crystal  symmetry  theory  cell volume V (24 atoms) [Å³]  volume per atom [Å³]
CsTa(PO₄)₂  C2/m  r²SCAN  406.1  16.92